First-principles data

AlB₇As₈ in No. 44; DFT-LDA; unit-cell volume 589.2 Å³; number of atoms in the cell 32; volume per atom 18.41 Å³
Ba₂ScCl₇ in No. 14; r2SCAN+rVV10; cell volume (Z = 4) 1099 Å³
Al3InP4 in P-43m; r2SCAN+D3(BJ); cell volume (8 atoms) 171.0 Å³
RbScTe2 in P63/mmc; DFT-LDA; volume of the conventional unit cell 253.4 Å³; number of formula units Z 2
SrTiO₃ in No. 99; GGA-PBE; unit cell volume 61.53 Å³; number of formula units Z 1; volume per atom 12.31 Å³
Zr₂Ag₃ in No. 129; r2SCAN meta-GGA; cell volume (10 atoms) 193.2 Å³
TaPtIn in No. 216; PET-OMat-S (machine-learned potential); unit cell volume 245.9 Å³; number of atoms in the cell 12
ScFe₅ in No. 191; MACE-MPA-0 (machine-learned potential); volume of the conventional unit cell (6 atoms) 81.55 Å³
WMo₂S₃Se₃ in No. 8; r2SCAN+D3(BJ); cell volume V 347.2 Å³; number of formula units Z 2
dolomite CaMgC₂O₆ in No. 148; PET-OMAD-S (machine-learned potential); cell volume (hexagonal axes, 30 atoms) 318.8 Å³
La₂Cu₃ZnSn₄ in No. 115; WC; conventional cell volume 212.4 Å³; number of formula units Z 1
Hf2VPt in P4/mmm; rSCAN; unit cell volume (4 atoms) 70.20 Å³
perovskite KTaO₃; AM05; unit cell volume (5 atoms) 63.24 Å³; volume per atom 12.65 Å³
Co₆PdPt in No. 225; r2SCAN meta-GGA; unit cell volume 387.5 Å³; number of atoms in the cell 32
Y₂TeS in No. 194; HSE06 hybrid DFT; unit cell volume 196.6 Å³; number of atoms in the cell 8; volume per atom 24.57 Å³
CdSn₄S₂Te₃ in No. 139; HSEsol; unit cell volume (20 atoms) 552.4 Å³
BaSr2Sc3Sn3H3 in R32; GGA-PBEsol; volume of the unit cell (hexagonal axes) 834.3 Å³; number of formula units Z 3
K2Ag4Cr3O12 in P1; GGA-PBEsol; unit cell volume (Z = 1) 327.6 Å³; volume per atom 15.60 Å³
Sc₂Se₃ in No. 70; r2SCAN meta-GGA; unit cell volume (80 atoms) 1939 Å³; volume per atom 24.24 Å³
MgSc₂Si₂ in No. 99; GGA-PBE; unit cell volume (5 atoms) 130.6 Å³
CsIrS₂ in No. 194; r2SCAN meta-GGA; unit-cell volume (Z = 2) 179.6 Å³; volume per atom 22.45 Å³
Sc₄PtAuAg₆ in No. 107; r2SCAN meta-GGA; unit-cell volume 439.5 Å³; number of atoms in the cell 24; volume per atom 18.31 Å³
Cd₂SeTe in No. 166; DFT-LDA; cell volume (hexagonal axes) 283.7 Å³; number of formula units Z 3
K₂Co(CO₃)₂ in No. 4; r2SCAN+rVV10; volume of the conventional unit cell (Z = 2) 268.0 Å³